DFT results

crystal, symmetry, case, method, result
V3S2, I4/mmm, lattice parameters set to Ta3S2 values, r2SCAN, N(E) within ~0.2 eV of EF 0.873 states/eV per atom
MgBeGeSiN4, Pc, -, r2SCAN, ε(0) 9.2
MgTaNi4, F-43m, -, r2SCAN, imaginary part of the interband dielectric function at 0.5 eV 156; imaginary part of the interband dielectric function at 0.75 eV 53; imaginary part of the interband dielectric function at 1 eV 54; imaginary part of the interband dielectric function at 1.25 eV 45; imaginary part of the interband dielectric function at 1.5 eV 33; imaginary part of the interband dielectric function at 2 eV 21
MnB2S4O16, P21/c, -, r2SCAN+U and HSE06, vibrational frequency with the highest IR intensity 873 1/cm; IR intensity of the most intense mode 3721 km/mol; total infrared absorption intensity 17948 km/mol; maximum polar-mode LO frequency ωLO 1412 1/cm
Zn5S4Te, P3m1, -3% uniaxial strain along [1-100], Stillinger-Weber (force field), atomic volume 21.6 Å³/atom
Hf2AuZn, P4/mmm, -, r2SCAN, bandwidth of hyperbolic dispersion 0.00 eV; average interband ε₂ between 800 and 2500 nm 30
BaSrRh4Sn2, P-6m2, -, r2SCAN, mass per unit volume 7.44 g cm⁻³
Sr2Pt4Si3Sb, P-4m2, -, r2SCAN, Pt 5d orbital occupancy per atom 9.1; centre of gravity of the occupied Pt 5d states with respect to the Fermi energy -4.01 eV; Si 3p orbital occupancy per atom 3.0; centre of gravity of the occupied Si 3p states with respect to the Fermi energy -3.87 eV; Sb 5s orbital occupancy per atom 1.6; centre of gravity of the occupied Sb 5s states with respect to the Fermi energy -10.25 eV